First-principles data

Crystal & Space group & Functional & Mean interband ε2 from 800 to 2500 nm \\
\hline
Ca1 Pd1 Si3 Sr1 & No. 69 & r²SCAN & 18 \\